[r2SCAN+U and HSE06] orthorhombic CrO(PO4) in Pnma, no. 62: highest polar longitudinal frequency = 1189 cm-1
[r2SCAN and r2SCAN+rVV10] monoclinic BaPTe3 in P21/c, no. 14: highest polar longitudinal frequency = 380 cm-1
[r2SCAN and HSE06] Sr2PtN2 in I4/mmm: highest polar longitudinal frequency = 734 cm-1
[r2SCAN] triclinic DCPA in P1, no. 1: highest polar longitudinal frequency = 2930 cm-1